Within r2SCAN+U, Cu3GaV4O14 (P1) is found to have an energy above hull of 9 meV/atom and a density of 3.98 g/cm³. Within DFT-PBEsol, BaZrO3 (I4/mcm) (biaxial ε∥ = +1.5%, (001) plane) is found to have a lowest optical phonon at the zone centre (negative if imaginary) of -61.79 cm⁻¹, a mean electronic relative permittivity of 4.935, a long-wavelength refractive index (mean over directions) of 2.221 and a birefringence (extraordinary less ordinary index) of 0.009. Experimentally, unstrained BaZrO3 (Pm-3m) has an electronic permittivity of 4. Ge2Bi2Te5 (Cm) (ε_biax = +1.6% in the (100) plane, all other strains zero) was studied in evGW0@PBEsol, where its calculated band gap equals 0.46 eV. Within PBEsol+SOC, VRuIr2O8 (Immm) (remark: doubtful: it includes the strain energy of another functional's geometry) is found to have an energy of mixing from RuIrO4 and VIrO4 in the Cmmm structure of 3.320 meV/atom. Within r2SCAN+rVV10, Sr2Si (001) (Pnma) grown on CaZn2As2 (10-11) (P-3m1) is found to have a work of separation of 0.915 J/m², a shortest distance across of 2.28 Å and an interface dipole of -0.868 eV. Within DFT-r2SCAN, Ni4Pt3Zn (C2) is found to have a mean Bader basin volume (Ni) of 10.5 Å³, a mean Bader basin volume (Pt) of 16.9 Å³ and a mean Bader basin volume (Zn) of 10.1 Å³. Within DFT-r2SCAN, Gd5Lu3O12 (I212121) (for T = 600 K) is found to have a median free path (heat carriers) of 61 nm, a median speed (heat carriers) of 2.6 km/s and a median lifetime (heat carriers) of 20 ps. Within MS0, Sr2PbSe3 (P-3m1) is found to have a volume of 30.7 Å³ per atom.